Simulation summary

| compound | symmetry | case | method | result |
|---|---|---|---|---|
| calcia | - | uniaxial strain ε = -0.8% along [111] | PBEsol | frequency of the lowest Γ-point optical mode (negative values denote imaginary frequencies) 278.6 cm^-1 |
| CsCl-type AuMg | - | uniaxial strain ε = +2.4% along [001] | PET-OMat-S (machine-learned potential) | frequency of the lowest Γ-point optical mode (negative values denote imaginary frequencies) 184.5 cm^-1 |
| B3 aluminum monophosphide | - | -0.8% isotropic strain within the (110) plane | WC | frequency of the lowest Γ-point optical mode (negative values denote imaginary frequencies) 439.1 cm^-1 |
| 1T-palladium ditelluride | - | +0.8% isotropic strain within the (0001) plane | SevenNet-0 (machine-learned potential) | frequency of the lowest Γ-point optical mode (negative values denote imaginary frequencies) 56.62 cm^-1 |
| AlWCO | P3m1 | - | PET-OMAD-S (machine-learned potential) | frequency of the lowest Γ-point optical mode (negative values denote imaginary frequencies) 81.91 cm^-1 |
| HfNbN₂ | P-6m2 | - | r2SCAN | frequency of the lowest Γ-point optical mode (negative values denote imaginary frequencies) 134.3 cm^-1; phonon-limited in-plane resistivity ρab at 300 K 48.72 uOhm cm; c-axis electron-phonon resistivity at 300 K 22.19 uOhm cm; electron-phonon mass enhancement parameter λ 0.592; mean free path of electrons at 300 K 4.402 nm |
| α-elemental tin | - | -1.5% isotropic strain within the (001) plane | GFN1-xTB (tight binding) | frequency of the lowest Γ-point optical mode (negative values denote imaginary frequencies) 213.2 cm^-1 |
| TiMoCoAl₅ | P4/mmm | - | PBE | frequency of the lowest Γ-point optical mode (negative values denote imaginary frequencies) 74.47 cm^-1 |
| aluminium arsenide | - | -0.75% isotropic strain within the (110) plane | PBE | frequency of the lowest Γ-point optical mode (negative values denote imaginary frequencies) 348.8 cm^-1 |
| Hf₂Li | I4/mmm | - | RPBE | frequency of the lowest Γ-point optical mode (negative values denote imaginary frequencies) 126.0 cm^-1 |
| ordered W₀.₆₂₅Mo₀.₃₇₅ | R32 | - | PET-OMat-S (machine-learned potential) | frequency of the lowest Γ-point optical mode (negative values denote imaginary frequencies) 106.0 cm^-1 |
| TiTaCu2 | Pmmm | - | r2SCAN | frequency of the lowest Γ-point optical mode (negative values denote imaginary frequencies) 115.6 cm^-1 |
| ScCuS₂ | P3m1 | uniaxial strain ε = +0.8% along [0001] | PBEsol | frequency of the lowest Γ-point optical mode (negative values denote imaginary frequencies) 107.6 cm^-1; orientation-averaged phonon thermal conductivity at 300 K 5.135 W/m·K; phonon thermal conductivity perpendicular to the c-axis at 300 K 5.592 W/m·K; lattice thermal conductivity in the c direction at 300 K 4.220 W/m·K; κl,avg (300 K, no isotope scattering) 5.157 W/m·K |
| CaC2-type barium dioxide | - | +1.2% isotropic strain within the (001) plane | vdW-DF2 | frequency of the lowest Γ-point optical mode (negative values denote imaginary frequencies) 94.52 cm^-1 |
| NaTl-type NaIn | - | -1.2% isotropic strain within the (001) plane | r2SCAN | frequency of the lowest Γ-point optical mode (negative values denote imaginary frequencies) 105.6 cm^-1; phonon-limited in-plane resistivity ρab at 300 K 28.23 uOhm cm; c-axis electron-phonon resistivity at 300 K 25.52 uOhm cm; electron-phonon mass enhancement parameter λ 0.211; mean free path of electrons at 300 K 19.51 nm |
| CdCS₃ | R-3c | - | PBEsol | frequency of the lowest Γ-point optical mode (negative values denote imaginary frequencies) -64.64 cm^-1; ε∞ (isotropic average) 7.938; long-wavelength index of refraction (isotropic average) 2.817 |